MACE-MPA-0 (machine-learned potential) predicts that Rh6CuNiGa8 in I4/mmm has a shear modulus (Hill average) of 45.61 GPa, a Young's modulus (Hill average) of 125.3 GPa, an elastic constant C11 of 237.5 GPa, an elastic constant C12 of 118.2 GPa, an elastic constant C13 of 141.9 GPa and an elastic constant C33 of 205.1 GPa.

DFT (r2SCAN) predicts that MgMnRhPt in F-43m has a log moment slope with log volume of 0.30 and a hydrostatic bulk modulus of 153 GPa.

r2SCAN+rVV10 gives Si2N2O(110)/cubic ZrO2(110) a work of separation of 2.37 J/m², a shortest distance across of 1.64 Å and an interface dipole of 1.94 eV.

DFT (r2SCAN) gives the CaIn2HfO6(10-14) surface in R3 (outermost layer O, subsurface 2 O, from the bulk band edges) a surface ionization energy of 7.15 eV.

DFT (r2SCAN) predicts that Cd4OS3 in Pmn21 has a shear modulus of 16.7 GPa, a Young's modulus of 46.3 GPa, a Poisson ratio of 0.39, a density of 5.13 g/cm³, a hydrostatic bulk modulus of 69.5 GPa and a universal anisotropy index of 0.12.

rSCAN predicts that Y4ZnGa3 in P4/mmm (remark: doubtful: it includes the strain energy of another functional's geometry) has a formation energy of -0.62 eV per atom.

DFT-PBEsol predicts that TaW2B6 in R-3m (-1.5% uniaxial strain along [11-20], other dimensions held) has a lowest optical phonon at the zone centre (negative if imaginary) of 112.2 cm⁻¹.

DFT (r2SCAN) gives Sr4Sb2O in I4mm a volume of 30.7 Å³ per atom.

DFT (r2SCAN) gives Co3Ru in P-6m2 a thermal expansion at 300 K (a) of 10.4 ppm/K, a thermal expansion at 300 K (b) of 10.4 ppm/K and a thermal expansion at 300 K (c) of 21.0 ppm/K.

DFT (r2SCAN) gives AcRuGeN in P4/nmm a volume of 18.4 Å³ per atom.

DFT (r2SCAN) gives Mn2Pd3Ga in Cmmm a net magnetic moment of 0.00 μB per atom.

DFT (r2SCAN) predicts that Y6InS4 in Cmcm has a unscreened plasma energy of free electrons of 2.41 eV, a least unscreened plasma energy over polarisations of 1.58 eV, a lowest plasmon of 13.04 eV, a plasmonic quality −ε1/ε2 at 633 nm of 0.53, a sunlight absorbed by an opaque piece of 45 % and a daylight through a 10 nm film of 46 %.

r2SCAN+rVV10 gives Ca3Cu2Ge2P4 in P-3m1 a resistivity times mean free path along worst axis of 354 ×10⁻¹⁶ Ω m².

DFT (r2SCAN) predicts that Y6InSe3S2 in C2/m has a plasma frequency of 3.35 eV, a rms Fermi velocity of 4.90 ×10⁵ m/s, a resistivity times mean free path of 23.4 ×10⁻¹⁶ Ω m², a lowest plasma frequency of 2.47 eV, a highest plasma frequency of 3.74 eV and a resistivity times mean free path along best axis of 19.5 ×10⁻¹⁶ Ω m².

r2SCAN+U+rVV10 gives C12H24Ca2N6NiO24 in P-1 a volume of 9.4 Å³ per atom.

r2SCAN+U shifted to the HSE06 gap gives Ca2CrWO6 in P-1 a calculated onset above band gap of 0.73 eV, an onset of direct absorption at 10 per μm of 3.19 eV, a direct absorption at 589 nm of 1.2 per μm and an efficiency of an ideal solar cell 0.5 μm thick by direct absorption of 11.5 %.

DFT (r2SCAN) gives the random-alloy phase of Ti0.25V0.75B2 in P6/mmm a volume of 7.9 Å³ per atom.

r2SCAN+U gives CoSc2IrO8 in Cmmm a mean on site force constant (Co) of 221 N/m, a mean on site force constant (Sc) of 197 N/m, a mean on site force constant (Ir) of 804 N/m and a mean on site force constant (O) of 200 N/m.

DFT (r2SCAN) predicts that Ca2PdF6 in Cmce (temp. 600 K) has a frequency below which heat is carried (50%) of 62 cm-1 and a frequency below which heat is carried (90%) of 212 cm-1.

DFT (r2SCAN) predicts that ZrCoH3 in Cmcm has an elastic constant (C44) of 70.9 GPa, an elastic constant (C55) of 89.6 GPa and an elastic constant (C66) of 85.7 GPa.

rVV10 predicts that an ultrathin sheet of In4Se3S in P2/m (2-layer slab) has a cleavage energy of 0.33 J/m².

DFT (r2SCAN) gives Ti9N8 in P-31m a volume of 10.0 Å³ per atom.

r2SCAN+rVV10 with HSE06 band edges predicts that an Au(100)/AlSb(100) Schottky contact, fit 4 (remark: this method failed a lab check: a barrier's change between two metals on one substrate) has an electron barrier of 1.14 eV and a hole barrier of 0.419 eV. When Au on AlSb is measured, the Schottky barrier for electrons is 1.08 eV (n-type) and the Schottky barrier for holes is 0.55 eV ((110) face, 300 K, p-type, atomically clean surface, photoresponse).

DFT-PBE predicts that Ga2SnGeS6 in Fdd2 has a formation energy of -0.50 eV per atom.

PBEsol+DMFT at 600 K predicts that MgNiBO4 in Pnma (double counting: following, bands: pbesol, kelvin: 600) has a magnetic ions' share of the states at the poorer edge of that gap of 46 %.

DFT (r2SCAN) gives Y6In3O2 in I4/mmm a superconducting temperature at other mu star (0.10) of 0.00 K and a superconducting temperature at other mu star (0.16) of 0.00 K.

HSE06+SOC predicts that p-type carriers in Mg2HgTe3 in Cc has a Seebeck coefficient at 300 K (doping 1e+18 per cm³) of 506 μV/K, a Seebeck coefficient at 300 K (doping 1e+19 per cm³) of 311 μV/K, a Seebeck coefficient at 300 K (doping 1e+20 per cm³) of 138 μV/K and a Seebeck coefficient at 300 K (doping 1e+21 per cm³) of 41 μV/K.

DFT (r2SCAN) predicts that Ag2ZnSiS4 in Pc (at 6 GPa) has a hole mass (harmonic mean over directions) of 0.803 m_e.

HSE06+SOC predicts that Sr3Ge2N2 in P21/m has a undoped Seebeck coefficient (300 K) of -3 μV/K, a undoped Seebeck coefficient (600 K) of -5 μV/K and a undoped Seebeck coefficient (900 K) of -8 μV/K.

HSE06+SOC gives the In0.1875Al0.125Ga0.6875As0.875P0.125–GaAs heterointerface, (001) orientation, at the in-plane lattice constant of GaAs an electron barrier from the first layer into the second of 0.00317 eV, a hole barrier from the first layer into the second of -0.0528 eV, a calculated first layer's gap of 1.35 eV and a calculated second layer's gap of 1.30 eV.

r2SCAN+U gives FeSc2TiO6 in P1 a volume of 11.1 Å³ per atom.

DFT (r2SCAN) predicts that La2Ni4CuGa3 in P-4m2 has an electrons per atom (filled shells, La 5d) of 2.2, a band centre from the Fermi level (filled shells, La 5d) of -2.64 eV, an electrons per atom (filled shells, La 4f) of 0.2, a band centre from the Fermi level (filled shells, La 4f) of -1.73 eV, an electrons per atom (filled shells, Ni 3d) of 8.9 and a band centre from the Fermi level (filled shells, Ni 3d) of -1.78 eV.